Crystal & Symmetry & Functional & Result \\
\hline
YbFeO4 & I41/amd & r²SCAN+U & convex hull distance ΔE$_{hull}$ 227 meV per atom; density of states at the Fermi energy 0.07 per eV per atom; unenhanced Sommerfeld coefficient γ 1.02 mJ/(mol K²); mass density 6.37 g/cc; ΔH$_f$ (incl. SOC) -1.985 eV per atom \\
Tl$_2$PtC$_4$N$_4$ & P2$_1$/c & r²SCAN & isochoric molar heat capacity at 50 K 90 J/(mol K); isochoric molar heat capacity at 100 K 131 J/(mol K); isochoric molar heat capacity at 200 K 183 J/(mol K); isochoric molar heat capacity at 298 K 208 J/(mol K); isochoric molar heat capacity at 600 K 236 J/(mol K); isochoric molar heat capacity at 1000 K 253 J/(mol K) \\
Hf-Rh-Zn compound HfRh$_2$Zn & Immm & PBEsol+DMFT & Sommerfeld parameter γ 2.004 mJ/(mol K²) \\
RuB & Immm & PET-OMAD-S (machine-learned potential) & softest optical mode frequency at q = 0 (negative if unstable) 200.6 cm^-1; coefficient of linear expansion at 300 K averaged over the three principal axes 4.445 ppm/°C; thermodynamic Grüneisen parameter γ$_{th}$ at 300 K 1.237; C$_p$ at 300 K 37.14 J/(mol K); 298.15 K entropy 34.66 J/(mol K) \\